formula; space group; method; result
Y4BiAsTe2; P2/m; r2SCAN+rVV10; DOS at EF with SOC 0.41 per eV per atom
Rb4NaCe3Te8; R-3m; r2SCAN+rVV10; DOS at EF with SOC 0.70 per eV per atom
La2Ir5Cu5; Pmmm; r²SCAN; "DOS at EF with SOC 0.57 per eV per atom; SOC-corrected cohesive energy 5.31 eV per atom"
ScNiIrZn; Pmmm; r²SCAN; "DOS at EF with SOC 0.19 per eV per atom; SOC-corrected cohesive energy 4.68 eV per atom"